Calculated properties

Compound & Symmetry & Theory & Remark & Result \\
\hline
LaMnFeCrN$_4$ & P3$_1$, No. 144 & r²SCAN & - & cell volume 305.3 Å³; number of atoms in the cell 24 \\
Ti$_4$SnN$_2$O & Amm2, No. 38 & PBEsol & - & cell volume 188.2 Å³; number of formula units Z 2 \\
SbAlO$_3$ & P4mm, No. 99 & LDA & - & cell volume 55.25 Å³; number of formula units Z 1 \\
ordered Ge$_{0.5}$Si$_{0.5}$O$_2$ & Cmmm, No. 65 & PBEsol & - & cell volume (12 atoms) 104.4 Å³; volume per atom 8.701 Å³ \\
Na2LiAu3C6 & R32 & HSE06 & - & cell volume (hexagonal axes, Z = 3) 726.1 Å³ \\
W$_6$Mo$_3$Cr$_3$C$_7$N$_5$ & P1, No. 1 & r²SCAN & doubtful: the cells may be in different spin or electronic states, so their differences needn't come from the stated change & cell volume (Z = 1) 234.3 Å³ \\
RuAl2 & I4/mmm & MACE-MPA-0 (machine-learned potential) & - & cell volume (6 atoms) 82.72 Å³ \\
Ir7Zn & Fm-3m & SOGGA & - & cell volume (32 atoms) 443.2 Å³; volume per atom 13.85 Å³ \\
SrSi$_2$ & P$\bar{3}$m1, No. 164 & WC & - & cell volume (3 atoms) 69.27 Å³ \\
CrTiO$_4$ & Cmmm, No. 65 & r2SCAN+U & - & cell volume (12 atoms) 120.7 Å³ \\
K$_2$Tl$_3$ & I4/mmm, No. 139 & PET-OMat-S (machine-learned potential) & - & cell volume (20 atoms) 833.1 Å³ \\
CaRu2Al10 & Cmcm & r²SCAN & - & cell volume (Z = 4) 844.0 Å³; volume per atom 16.23 Å³ \\
Ir$_2$PtAl$_3$ & P4/mmm, No. 123 & LDA & - & cell volume 81.07 Å³; number of atoms in the cell 6 \\
Mg3Zn3Ga8 & Immm & r²SCAN & - & cell volume (28 atoms) 489.4 Å³ \\
La$_4$Pt$_4$Sb$_3$As & Imm2, No. 44 & PBEsol & - & cell volume 574.0 Å³; number of atoms in the cell 24 \\
Hf$_3$RhNi$_2$Al$_3$ & P$\bar{6}$2m, No. 189 & r²SCAN & - & cell volume (9 atoms) 143.8 Å³ \\